## PSeBr in P21/c
r2SCAN+D4 results
net magnetic moment: 0.00 μB per formula unit